Calculated properties

With r2SCAN, we obtain for Rb3GdF6 in C2/m a unit cell volume of 429.4 Å³ and a number of atoms in the cell of 20. With EAM (force field), we obtain for intermetallic Zr4CoAu in I422, tetragonal a volume of the unit cell (Z = 2) of 246.2 Å³ and a volume per atom of 20.52 Å³.